First-principles data

| Crystal | Space group | Functional | λ at the reflectance dip [nm] | Reflectance R(λ_dip) [%] |
|---|---|---|---|---|
| BaNi2As4 | I4/mmm | DFT (r2SCAN) | 450 | 36 |
| SrMgAl | Pnma | DFT (r2SCAN) | 490 | 55 |